{"formula": "bismuth niobium oxide (BiNbO4)", "sg": "Pnna", "xc": "r2SCAN meta-GGA", "Raman shift of the strongest line [cm⁻¹]": 620, "area fraction of the most intense Raman line in per cent": 33, "scattering efficiency per unit path length and solid angle of the strongest Raman peak [×10⁻⁹ per cm per sr]": 2100, "total Raman scattering efficiency [×10⁻⁹ per cm per sr]": 6100, "directionally averaged high-frequency permittivity": 5.54}
{"formula": "NiAs-type CrSb", "xc": "r2SCAN meta-GGA", "Raman shift of the strongest line [cm⁻¹]": 132}
{"formula": "Sr6CaSnB6O18", "sg": "R-3", "xc": "r2SCAN meta-GGA", "Raman shift of the strongest line [cm⁻¹]": 360, "area fraction of the most intense Raman line in per cent": 24, "scattering efficiency per unit path length and solid angle of the strongest Raman peak [×10⁻⁹ per cm per sr]": 35, "total Raman scattering efficiency [×10⁻⁹ per cm per sr]": 150, "directionally averaged high-frequency permittivity": 3.01}
{"formula": "MgCaP2Se6", "sg": "R3", "xc": "r2SCAN+rVV10 and r2SCAN", "Raman shift of the strongest line [cm⁻¹]": 216, "area fraction of the most intense Raman line in per cent": 42, "scattering efficiency per unit path length and solid angle of the strongest Raman peak [×10⁻⁹ per cm per sr]": 2900, "total Raman scattering efficiency [×10⁻⁹ per cm per sr]": 6900, "directionally averaged high-frequency permittivity": 5.72}
{"formula": "ZnCaOSe", "sg": "P63mc", "xc": "r2SCAN meta-GGA", "Raman shift of the strongest line [cm⁻¹]": 111, "area fraction of the most intense Raman line in per cent": 24, "scattering efficiency per unit path length and solid angle of the strongest Raman peak [×10⁻⁹ per cm per sr]": 76, "total Raman scattering efficiency [×10⁻⁹ per cm per sr]": 320, "directionally averaged high-frequency permittivity": 4.89}
{"formula": "chalcopyrite GaLiTe2", "xc": "r2SCAN+rVV10 and r2SCAN", "Raman shift of the strongest line [cm⁻¹]": 120, "area fraction of the most intense Raman line in per cent": 48, "scattering efficiency per unit path length and solid angle of the strongest Raman peak [×10⁻⁹ per cm per sr]": 2200, "total Raman scattering efficiency [×10⁻⁹ per cm per sr]": 4700, "directionally averaged high-frequency permittivity": 6.66}
{"formula": "CaP2N4", "sg": "Cc", "xc": "r2SCAN meta-GGA", "Raman shift of the strongest line [cm⁻¹]": 770, "area fraction of the most intense Raman line in per cent": 21, "scattering efficiency per unit path length and solid angle of the strongest Raman peak [×10⁻⁹ per cm per sr]": 69, "total Raman scattering efficiency [×10⁻⁹ per cm per sr]": 330, "directionally averaged high-frequency permittivity": 4.17}
{"formula": "barium scandium oxide (Ba3Sc2O6)", "sg": "I4/mmm", "xc": "r2SCAN meta-GGA", "Raman shift of the strongest line [cm⁻¹]": 636, "area fraction of the most intense Raman line in per cent": 24, "scattering efficiency per unit path length and solid angle of the strongest Raman peak [×10⁻⁹ per cm per sr]": 95, "total Raman scattering efficiency [×10⁻⁹ per cm per sr]": 390, "directionally averaged high-frequency permittivity": 3.99}
{"formula": "magnesium zinc molybdenum nitride (Mg2ZnMoN4)", "sg": "I-42m", "xc": "r2SCAN meta-GGA", "Raman shift of the strongest line [cm⁻¹]": 866, "area fraction of the most intense Raman line in per cent": 66, "scattering efficiency per unit path length and solid angle of the strongest Raman peak [×10⁻⁹ per cm per sr]": 840, "total Raman scattering efficiency [×10⁻⁹ per cm per sr]": 1300, "directionally averaged high-frequency permittivity": 5.65}
{"formula": "hafnium titanium oxide (HfTiO4)", "sg": "P1", "xc": "r2SCAN meta-GGA", "Raman shift of the strongest line [cm⁻¹]": 416, "area fraction of the most intense Raman line in per cent": 8, "scattering efficiency per unit path length and solid angle of the strongest Raman peak [×10⁻⁹ per cm per sr]": 170, "total Raman scattering efficiency [×10⁻⁹ per cm per sr]": 2200, "directionally averaged high-frequency permittivity": 5.36}
{"formula": "zinc beryllium sulfide (Zn3BeS4)", "sg": "R3m", "xc": "r2SCAN meta-GGA", "Raman shift of the strongest line [cm⁻¹]": 357, "area fraction of the most intense Raman line in per cent": 35, "scattering efficiency per unit path length and solid angle of the strongest Raman peak [×10⁻⁹ per cm per sr]": 58, "total Raman scattering efficiency [×10⁻⁹ per cm per sr]": 170, "directionally averaged high-frequency permittivity": 5.30}
{"formula": "calcium scandium titanium oxide (CaSc2TiO6)", "sg": "R3", "xc": "r2SCAN meta-GGA", "Raman shift of the strongest line [cm⁻¹]": 255, "area fraction of the most intense Raman line in per cent": 16, "scattering efficiency per unit path length and solid angle of the strongest Raman peak [×10⁻⁹ per cm per sr]": 140, "total Raman scattering efficiency [×10⁻⁹ per cm per sr]": 870, "directionally averaged high-frequency permittivity": 4.49}
{"formula": "CsIO3", "sg": "R3m", "xc": "r2SCAN meta-GGA", "Raman shift of the strongest line [cm⁻¹]": 767, "area fraction of the most intense Raman line in per cent": 48, "scattering efficiency per unit path length and solid angle of the strongest Raman peak [×10⁻⁹ per cm per sr]": 680, "total Raman scattering efficiency [×10⁻⁹ per cm per sr]": 1400, "directionally averaged high-frequency permittivity": 3.19}
{"formula": "bismuth gallium telluride (BiGaTe)", "sg": "Cm", "xc": "r2SCAN+rVV10 and r2SCAN", "Raman shift of the strongest line [cm⁻¹]": 103, "area fraction of the most intense Raman line in per cent": 64, "scattering efficiency per unit path length and solid angle of the strongest Raman peak [×10⁻⁹ per cm per sr]": 22000, "total Raman scattering efficiency [×10⁻⁹ per cm per sr]": 35000, "directionally averaged high-frequency permittivity": 9.79}
{"formula": "Ca2LaVN4", "sg": "Pmn21", "xc": "r2SCAN meta-GGA", "Raman shift of the strongest line [cm⁻¹]": 408, "area fraction of the most intense Raman line in per cent": 16, "scattering efficiency per unit path length and solid angle of the strongest Raman peak [×10⁻⁹ per cm per sr]": 360, "total Raman scattering efficiency [×10⁻⁹ per cm per sr]": 2200, "directionally averaged high-frequency permittivity": 5.81}
{"formula": "lanthanum yttrium oxide (LaY7O12)", "sg": "I212121", "xc": "r2SCAN meta-GGA", "Raman shift of the strongest line [cm⁻¹]": 366, "area fraction of the most intense Raman line in per cent": 15, "scattering efficiency per unit path length and solid angle of the strongest Raman peak [×10⁻⁹ per cm per sr]": 37, "total Raman scattering efficiency [×10⁻⁹ per cm per sr]": 240, "directionally averaged high-frequency permittivity": 3.79}